Computed values

r2SCAN meta-GGA run on triclinic CoEu2O14S2Te2 (space group #2) finished: N(EF) with SOC = 0.52 per eV per atom
r2SCAN meta-GGA run on hexagonal La3Ni2PtSn3 (space group #189) finished: N(EF) with SOC = 0.26 per eV per atom
r2SCAN meta-GGA run on Ni5In3Sn2 (space group Cmcm) finished: N(EF) with SOC = 0.40 per eV per atom
r2SCAN meta-GGA run on cubic CoMnPtZn (space group #216) finished: N(EF) with SOC = 0.31 per eV per atom, cohesive energy including spin-orbit coupling = 3.98 eV atom⁻¹